According to r²SCAN, LiCo2Si2 (space group I4/mmm) has a cell volume V of 132.9 Å³ and a number of atoms in the cell of 10.